Calculated properties

formula; symmetry; functional; result
hexagonal GdAuGe; P63/mmc; DFT (r2SCAN); cell volume V (Z = 2) 130.4 Å³
monoclinic Ba6Ir5Te16; C2/m; DFT (r2SCAN); "cell volume V (54 atoms) 1796 Å³; volume per atom 33.25 Å³"
Ni4Bi2S; C2/m; r2SCAN+rVV10; cell volume V (Z = 4) 468.2 Å³
Cu2NiIn; P4/mmm; DFT-PBEsol; "cell volume V 52.67 Å³; number of atoms in the cell 4"
TaAsP; P-1; DFT (r2SCAN); cell volume V (Z = 2) 102.4 Å³
orthorhombic LiCa3P2H; Pnma; DFT (r2SCAN); cell volume V (Z = 4) 541.8 Å³
tetragonal Lu2HfN2S2; I4/mmm; MACE-MPA-0 (machine-learned potential); "cell volume V 230.6 Å³; number of atoms in the cell 14"
tetragonal BiWO4Cl; P4/nmm; HSE06+D3; "cell volume V 219.1 Å³; number of formula units Z 2"
orthorhombic VPd5; Cmmm; DFT (r2SCAN); "cell volume V (12 atoms) 175.9 Å³; volume per atom 14.65 Å³"
cubic InBi (indium bismuthide); Pm-3m; DFT (r2SCAN); "cell volume V 58.24 Å³; number of atoms in the cell 2"
NaLaO2; R-3m; PET-OMat-S (machine-learned potential); cell volume V (hexagonal axes, Z = 3) 197.9 Å³
hexagonal SrAl12O19 (strontium hexaluminate); P63/mmc; r2SCAN+rVV10; "cell volume V 586.2 Å³; number of atoms in the cell 64"
Pb2ZnO3; Immm; DFT-PBEsol; "cell volume V 183.2 Å³; number of atoms in the cell 12"
rhombohedral K3TmU3O12; R-3m; DFT (r2SCAN); "cell volume V (hexagonal axes) 913.7 Å³; number of atoms in the cell 57"
monoclinic Ba2PrRuO6; C2/m; DFT (r2SCAN); "cell volume V 311.2 Å³; number of formula units Z 2"
Ti2CN; P4/mmm; r2SCAN+rVV10; "cell volume V 38.92 Å³; number of formula units Z 1"
TiSi3C4; P3m1; DFT (r2SCAN); "cell volume V 88.03 Å³; number of formula units Z 1"
orthorhombic NdCr2BAs; Cmcm; DFT-PBE; cell volume V (20 atoms) 312.6 Å³
tetragonal TaRh2Ga; I4/mmm; PET-OMat-S (machine-learned potential); "cell volume V 120.3 Å³; number of formula units Z 2; volume per atom 15.04 Å³"
tetragonal Cs2ClF; P4/mmm; SevenNet-l3i5+D3(BJ) (machine-learned potential); "cell volume V 143.4 Å³; number of atoms in the cell 4"
tetragonal NaLaTi2O6 (sodium lanthanum titanate); P4/mmm; DFT-PBE; "cell volume V 119.3 Å³; number of formula units Z 1"
orthorhombic Al4As2S3; Cmc21; r2SCAN+rVV10; "cell volume V 812.5 Å³; number of formula units Z 4; volume per atom 22.57 Å³"
cubic BaCa3O4; Pm-3m; r2SCAN+D3(BJ)-ATM; "cell volume V 127.4 Å³; number of formula units Z 1"
orthorhombic YMg4Ru; Cmmm; DFT (r2SCAN); "cell volume V 1033 Å³; number of atoms in the cell 48; volume per atom 21.53 Å³"